Simulation summary

orthorhombic F4LiRh (Cmmm); PET-MAD-S 1.6 (machine-learned potential); conventional cell volume 133.7 Å³; number of atoms in the cell 12
orthorhombic InN3Sc2 (Immm); SevenNet-0+D3(BJ) (machine-learned potential); volume of the unit cell (12 atoms) 139.7 Å³; volume per atom 11.64 Å³
tetragonal AuGaNi2 (P4/mmm); DFT-HSE06; volume of the conventional unit cell 51.85 Å³; number of atoms in the cell 4
In8SnPb (C2/m); DFT-HSE06; unit cell volume (20 atoms) 545.7 Å³; volume per atom 27.28 Å³
orthorhombic BaCdCu2Zn (F222); PET-MAD-S 1.6 (machine-learned potential); volume of the unit cell (Z = 4) 431.9 Å³
ThB2P2O10 (Cc); DFT-r2SCAN; unit cell volume (Z = 4) 889.2 Å³
cubic HfS8Sc6 (Fm-3m); DFT-r2SCAN; cell volume (60 atoms) 1114 Å³
orthorhombic Te2Th (Pnma); DFT-r2SCAN; unit cell volume 384.2 Å³; number of formula units Z 4
tetragonal I8Tl6V (I4/mmm); r2SCAN+U+rVV10; unit cell volume (30 atoms) 1161 Å³; volume per atom 38.71 Å³
B2NP (Pmc21); DFT-HSE06; unit cell volume 68.55 Å³; number of atoms in the cell 8
V6CO2 (P-31m); DFT-r2SCAN; unit cell volume 95.45 Å³; number of atoms in the cell 9
monoclinic Ir2Mg8Zn (C2/m); DFT-r2SCAN; cell volume 399.1 Å³; number of atoms in the cell 22